Computed values

Crystal	Symmetry	Theory	Net moment per formula unit [μB]
rhombohedral PtNi	R-3m, rhombohedral	DFT (LDA)	0.91
RbK5Si6B18	P3m1	DFT-r2SCAN	0.00
monoclinic BaSrS4	C2, monoclinic	r2SCAN+rVV10	0.00
rhombohedral Mn5Nb2O12	R-3, rhombohedral	PBE+U	0.00